* Mg5SeS4 in C2/m: r2SCAN meta-GGA magnetic moment 0.00 μB/formula unit
* CaCoSn in No. 129: DFT (PBEsol) (remark: other calculations of this phase find no net moment) magnetic moment 0.58 μB/formula unit